Formula; Symmetry; Method; Result
LaInGa2O6; Pmc21; r2SCAN meta-GGA; "unit cell volume 225.2 Å³; number of atoms in the cell 20"
ReCo3Ni2; P-62m; r2SCAN meta-GGA; "cell volume V 67.68 Å³; number of atoms in the cell 6"
Ti8MnAl2; Immm; r2SCAN meta-GGA; "unit cell volume (Z = 2) 361.5 Å³; volume per atom 16.43 Å³"
Sc5In4Ge; P4/mmm; DFT (PBEsol); "conventional cell volume 209.0 Å³; number of atoms in the cell 10; volume per atom 20.90 Å³"
Bi3Se2S2; C2/m; r2SCAN+rVV10; "unit cell volume 411.0 Å³; number of formula units Z 2; volume per atom 29.36 Å³"
3R-TaSe2; R3m; DFT-LDA; "volume of the unit cell (hexagonal axes) 186.8 Å³; number of formula units Z 3"
ZrPt2In; P42/mmc; r2SCAN+SOC; "cell volume V 294.5 Å³; number of formula units Z 4"
LiTlCl4; C2/m; r2SCAN+rVV10; "cell volume 285.5 Å³; number of atoms in the cell 12"
InGaN2; Cm; MACE-MPA-0 (machine-learned potential); "volume of the conventional unit cell 220.2 Å³; number of atoms in the cell 16"
Sr2ScAg3; P4/mmm; PET-OMat-S (machine-learned potential); "unit-cell volume (6 atoms) 159.9 Å³; volume per atom 26.65 Å³"
CaHgPH; P63mc; MACE-MPA-0 (machine-learned potential); "unit-cell volume 155.7 Å³; number of formula units Z 2"
Mg2PbSe4; I-42m; HSE06 hybrid DFT; "unit cell volume 416.3 Å³; number of formula units Z 2"
3R-Nb2CS2; -; optB86b-vdW; "cell volume (hexagonal axes) 237.9 Å³; number of atoms in the cell 15"
Ta2Hf3VC3; P3m1; r2SCAN+D3(BJ); unit cell volume (Z = 1) 128.9 Å³
Nb6CoRh; P-4m2; DFT (PBEsol); conventional cell volume (16 atoms) 259.4 Å³
MgCu2SiS2TeSe; Cc; DFT (PBEsol); "volume of the unit cell 683.3 Å³; number of atoms in the cell 32; volume per atom 21.35 Å³"